| Compound | Symmetry | Theory | Result |
|---|---|---|---|
| alpha′-NaV2O5 | - | r2SCAN+D4 | cell volume 190.4 Å³; number of formula units Z 2; volume per atom 11.90 Å³ |
| rhombohedral SnSe2 | #166 | SevenNet-l3i5+D3(BJ) (machine-learned potential) | conventional cell volume (hexagonal axes, 18 atoms) 478.4 Å³ |
| TaAl | P63/mmc | r2SCAN | volume of the conventional unit cell 68.22 Å³; number of atoms in the cell 4; volume per atom 17.05 Å³ |
| hexagonal TlTmTe2 | #194 | r2SCAN+rVV10 | cell volume 269.8 Å³; number of formula units Z 2; volume per atom 33.73 Å³ |
| hexagonal Y4As2O3 | #187 | LDA | cell volume 162.3 Å³; number of atoms in the cell 9; volume per atom 18.03 Å³ |
| cubic ScPdCuSn | #216 | optB86b-vdW | cell volume (16 atoms) 270.4 Å³ |
| tetragonal Ca2YPt2 | #127 | r2SCAN | unit-cell volume (Z = 2) 242.8 Å³ |
| rhombohedral GaAlN2 | #160 | HSE06 | volume of the conventional unit cell (hexagonal axes) 261.2 Å³; number of formula units Z 6 |
| Pb2SeS | P4/mmm | r2SCAN | volume of the unit cell 111.7 Å³; number of formula units Z 1; volume per atom 27.92 Å³ |
| Tl3SF | Pnma | r2SCAN+rVV10 | volume of the conventional unit cell 522.6 Å³; number of formula units Z 4; volume per atom 26.13 Å³ |
| HgPt3O6 | Cmmm | r2SCAN | unit cell volume (20 atoms) 238.8 Å³ |
| BaIrO3 | Pm-3m | PBEsol | unit cell volume 64.58 Å³; number of atoms in the cell 5 |
| orthorhombic RuPt2 | #71 | r2SCAN | volume of the unit cell 87.92 Å³; number of atoms in the cell 6; volume per atom 14.65 Å³ |
| La2Y3Au4 | P21/c | r2SCAN | unit cell volume 479.3 Å³; number of formula units Z 2 |
| K2LiFe3F12 | C2/m | PBE+U | conventional cell volume (Z = 2) 566.6 Å³ |
| trigonal B3GaP4 | #156 | LDA | unit-cell volume 105.1 Å³; number of formula units Z 1 |
| B2 NiAl | - | LDA | unit cell volume 22.63 Å³; number of formula units Z 1 |
| tetragonal Au3Cu | #123 | HSE06 | unit cell volume (Z = 1) 64.78 Å³; volume per atom 16.20 Å³ |
| stannite Cu2ZnSiTe4 | - | r2SCAN | volume of the unit cell 425.4 Å³; number of formula units Z 2 |
| monoclinic Zn5In2Te4Se4 | #5 | PET-OMAD-S+D3(BJ) (machine-learned potential) | volume of the conventional unit cell 783.9 Å³; number of formula units Z 2 |
| Tl2LiCrH6 | P-3m1 | MS2 | unit-cell volume 130.6 Å³; number of formula units Z 1 |
| orthorhombic MnV4PtC2 | #71 | r2SCAN | volume of the unit cell 176.8 Å³; number of formula units Z 2 |
| antifluorite Li2Se | - | PBEsol+D3(BJ) | unit cell volume (12 atoms) 201.6 Å³ |
| orthorhombic ZrNbN2 | #38 | r2SCAN | conventional cell volume (8 atoms) 90.40 Å³ |
| hexagonal SrRh3Ga2 | #191 | AM05 | volume of the conventional unit cell 103.9 Å³; number of formula units Z 1 |
| rhombohedral V3Rh | #166 | r2SCAN+rVV10 | unit cell volume (hexagonal axes, Z = 3) 162.6 Å³ |
| Gd3Ga5O12 | Ia-3d | BEEF-vdW | volume of the unit cell 1986 Å³; number of formula units Z 8 |
| monoclinic HfTaGe4 | #12 | LDA | volume of the conventional unit cell (Z = 2) 196.0 Å³ |
| trigonal ordered Ga0.5Al0.5As | #156 | GFN1-xTB (tight binding) | unit-cell volume 91.24 Å³; number of atoms in the cell 4 |
| orthorhombic LuAsTe | #62 | r2SCAN | volume of the conventional unit cell 290.4 Å³; number of atoms in the cell 12; volume per atom 24.20 Å³ |
| BaTiP2 | Cmcm | r2SCAN | unit-cell volume (16 atoms) 391.2 Å³ |
| tetragonal Cu2ZnHfS4 | #111 | r2SCAN | conventional cell volume (Z = 1) 157.4 Å³ |